{"formula": "KCuUSe3", "sg": "Cmcm", "xc": "r2SCAN+rVV10", "volume per atom [A^3/atom]": 26.0}
{"formula": "Y₃Cu₂Au₄", "sg": "C2/m, no. 12", "xc": "r²SCAN", "volume per atom [A^3/atom]": 20.5}